Simulation summary

* zinc metasilicate (ZnSiO₃) (Pnma), in the ZnGeO₃ lattice: HSE06+BSE spectral reflectance at 589 nm 11.19 %, RI at 589 nm 2.005; vs experimental value: unstrained ZnSiO3 (amorphous): refractive index 1.65 (at 589 nm)
* Li4Ca3P4 (Immm), (110) surface: the study of adsorption in HSE06 (starting from r2SCAN's structures) energy of adsorption of CO from the Heyd–Scuseria–Ernzerhof (HSE06) functional -0.78 eV
* iron(III) fluoride (FeF₃) (C2): r2SCAN+U E_form -2.57 eV/atom; vs experimental value: FeF3 (R-3c): formation enthalpy -1042 kJ/mol, or -2.7 eV/atom (298 K)
* ZrHg₃ (Pm3̄m): r2SCAN meta-GGA perceptual lightness L* 81, CIELAB a* (+ red, − green) -3, CIELAB b* (+ yellow, − blue) 4, CIELAB chroma C* 5
* AgIn₅S₈ (P4̄2m), absolute temperature 600 K: r2SCAN+rVV10 phonon thermal conductivity along the a axis 1.3 W/m-K, κ_L,b 1.3 W/m-K, κ_ph ∥ c 0.53 W/m-K
* RbPrW₂O₈ (C2/c): r2SCAN meta-GGA energy separation between the two highest valence bands 0.00 eV
* CH₆ClN₂NaO₂ (Pmn2₁): r2SCAN+rVV10 effective mass of electrons 0.58 m0
* melt-quenched amorphous HfO₂-La₂O₃-Al₂O₃ (molar ratio 73.4:17.1:9.5): r2SCAN meta-GGA (remark: a learned potential made the glass) ε_s 19.182
* SrPd₂InGa₂ (P3̄m1): r2SCAN meta-GGA average QTAIM atomic volume of Sr 20.4 Å3, average QTAIM atomic volume of Pd 23.2 Å3, average QTAIM atomic volume of In 17.6 Å3, average QTAIM atomic volume of Ga 20.7 Å3
* B19 MoRh (Pmma), +1.5% shear strain between [100] and [001]: r2SCAN meta-GGA (remark: without LO-TO splitting) highest Γ-point phonon frequency 222 cm⁻¹
* RbZnIBr₂ (P2₁/m): r2SCAN+rVV10 electron effective mass at 17° from the normal to the bc plane 0.36 m0, electron effective mass m_e* at 17° from c 0.39 m0, electron effective mass along b 0.47 m0
* rubidium hexafluoroscandate (Rb₃ScF₆) (Fm3̄m), mobile electrons: r2SCAN + SOC max. power factor/τ (T = 300 K) 3.1 ×10¹⁰ W/(m K² s), max. power factor/τ (T = 600 K) 8.4 ×10¹⁰ W/(m K² s), max. power factor/τ (T = 900 K) 15 ×10¹⁰ W/(m K² s)